Q: What does r²SCAN give for HfZr3TiO10 (R3m)?
A: The cell volume (hexagonal axes, 45 atoms) is 476.2 Å³.

Q: What does WC give for rock-salt SnTe (Fm-3m)?
A: The unit cell volume is 253.1 Å³ and the number of atoms in the cell is 8.

Task: estimate the r²SCAN+U result for RbInNpCl6 (rubidium indium neptunium chloride) (P42nm).
Answer: unit cell volume 675.9 Å³ and number of formula units Z 2

Task: estimate the r²SCAN+rVV10 result for ZrAs2O5 (C2/m).
Answer: conventional cell volume (16 atoms) 197.8 Å³

Task: estimate the r²SCAN+U result for SrLaScTiO6 (Pc).
Answer: volume of the unit cell (20 atoms) 252.6 Å³

Task: estimate the HSE result for Ga3Al2P4Sb (Imm2).
Answer: unit-cell volume 440.1 Å³ and number of formula units Z 2

Task: estimate the LDA result for rock-salt GaTe (Fm-3m).
Answer: cell volume (8 atoms) 189.0 Å³

Q: What does r²SCAN give for the Y-Ni-Ir compound Y4NiIr3 (Pmmm)?
A: The cell volume (Z = 1) is 158.1 Å³.

Q: What does PW91 give for ordered Ga1.5Al0.5O3 (R3)?
A: The unit cell volume (hexagonal axes, 30 atoms) is 293.8 Å³ and the volume per atom is 9.793 Å³.

Q: What does EAM (force field) give for dhcp Al (P63/mmc)?
A: The volume of the unit cell (4 atoms) is 67.42 Å³.

Task: estimate the r²SCAN result for tetragonal TlSe (I4/mcm).
Answer: unit cell volume (Z = 8) 470.1 Å³

Q: What does GGA-PBE give for Au2CdGeSe4 (I-42m)?
A: The cell volume V is 432.6 Å³ and the number of atoms in the cell is 16.

Q: What does PET-OMat-S (machine-learned potential) give for Ir5Al (P4/mmm)?
A: The unit cell volume is 89.30 Å³ and the number of atoms in the cell is 6.

Task: estimate the r²SCAN+rVV10 result for RbScSnTe3 (rubidium scandium tin telluride) (P21/m).
Answer: unit cell volume (Z = 2) 429.7 Å³

Task: estimate the r²SCAN+rVV10 result for the Pt-Pd compound Pt2Pd (I4/mmm).
Answer: unit cell volume (Z = 2) 90.33 Å³ and volume per atom 15.05 Å³

Task: estimate the PET-MAD-S 1.6+D3(BJ) (machine-learned potential) result for SrCu2SiSSe3 (P1).
Answer: cell volume (Z = 1) 175.2 Å³